First-principles data

Crystal & Space group & Case & Method & Remark & Result \\
\hline
Mg4Sn & Imma, orthorhombic & - & r2SCAN & - & EFG V_zz (Sn) -0.90 ×10²¹ V/m²; quadrupole asymmetry parameter for tin 0.98 \\
Sc7GeN5 & P4mm, tetragonal & non-spin-polarized & r2SCAN & - & formation energy per atom -1.63 eV atom⁻¹ \\
bixbyite Dy2O3 & - & Fe interstitial defect & r²SCAN with HSE06 band edges & further charges may be stable & unpaired electron number in the q = +2 state 4; unpaired electron number in the q = +1 state 3; unpaired electron number in the q = 0 state 2; unpaired electron number in the q = -1 state 1 \\
C16H16N4O & P-1, triclinic & - & r²SCAN+rVV10 & - & E_hull 218 meV/atom; cohesive energy E_c 4.98 eV atom⁻¹; density ρ 1.37 g/cc \\
Ag2PbSnO4 & P-6m2, hexagonal & lattice parameters set to Na2PbSnO4 values & PBEsol & - & density of electronic states g(E) within roughly 0.2 eV on either side of the Fermi level 0.166 states/eV per atom \\
Nb2CrB2 & P4/mbm & - & r2SCAN & - & Nb 4d electron count per atom (filled states) 4.1; mean energy of the filled niobium 4d states measured from the Fermi level -3.15 eV; Cr 3d electron count per atom (filled states) 5.1; mean energy of the filled chromium 3d states measured from the Fermi level -1.91 eV; B 2p electron count per atom (filled states) 2.5; mean energy of the filled boron 2p states measured from the Fermi level -3.71 eV \\
Sr2SeCl2 & R-3m, rhombohedral & - & r²SCAN+rVV10 & - & CBM effective mass 0.66 m0 \\
Cu2In & Cmcm, orthorhombic & - & r²SCAN+D3(BJ)-ATM & - & atomic volume 14.7 Å^3/atom \\